DFT results

When K6O3Cl (P21/m) is calculated with r²SCAN+rVV10, the computed whole band gap of the insulating spin is 2.93 eV.
When BaLa₃(BO₃)₄ (R32) is calculated with DFT (r2SCAN), the computed whole band gap of the insulating spin is 4.98 eV.